According to GFN1-xTB (tight binding), Si3C (P63mc) has a unit cell volume of 130.3 Å³ and a number of atoms in the cell of 8. According to DFT-r2SCAN, Mg2NbO2F3 (Pnma, No. 62) has a unit cell volume (Z = 4) of 354.9 Å³ and a volume per atom of 11.09 Å³. According to DFT-PBEsol, YAl3N4 (R-3m) has a unit-cell volume (hexagonal axes, Z = 3) of 234.5 Å³. According to DFT-r2SCAN, Y5Fe2Bi (I4/mcm) has a volume of the conventional unit cell (32 atoms) of 848.6 Å³. At the DFT-PBE level, Zr4CN3 (Pm-3m, No. 221) shows a unit cell volume of 99.42 Å³, a number of atoms in the cell of 8 and a volume per atom of 12.43 Å³. According to PET-OMAD-S (machine-learned potential), ordered W0.5Mo0.5O3 (Imma, No. 74) has a unit cell volume of 446.4 Å³ and a number of atoms in the cell of 32. According to MACE-MPA-0 (machine-learned potential), SnNb3Ge4 (Pmm2, No. 25) has a unit-cell volume (Z = 1) of 164.9 Å³. At the DFT-PBEsol level, AgBS2 (I-42d, No. 122) shows a conventional cell volume (16 atoms) of 250.7 Å³. According to DFT-r2SCAN, Ir3Te5Se (Cm) has a unit cell volume of 422.0 Å³ and a number of formula units Z of 2. According to vdW-DF2, HfAu2 (I4/mmm) has a unit cell volume of 122.8 Å³ and a number of atoms in the cell of 6. According to DFT-r2SCAN, V5Si4 (Pnma, No. 62) has a cell volume V (36 atoms) of 474.8 Å³. At the DFT-r2SCAN level, La2RhPt3Sn4 (P-4m2, No. 115) shows a unit cell volume of 225.1 Å³ and a number of atoms in the cell of 10. According to SevenNet-l3i5 (machine-learned potential), SrTi2SnO6 (Fm-3m, No. 225) has a unit cell volume of 491.3 Å³ and a number of atoms in the cell of 40. According to r2SCAN+rVV10, K2NaNpCl6 (P21/c) has a volume of the unit cell (20 atoms) of 569.6 Å³. According to BEEF-vdW, SnSbAs2 (R3m, No. 160) has a conventional cell volume (hexagonal axes, 12 atoms) of 335.4 Å³. At the DFT-PBEsol level, ordered La2Br2.5Cl0.5 (C2/m, No. 12) shows a unit cell volume (20 atoms) of 600.2 Å³.